First-principles data

SrPtGe3 [No. 107] by DFT-PBEsol → unit-cell volume 202.5 Å³, number of formula units Z 2, volume per atom 20.25 Å³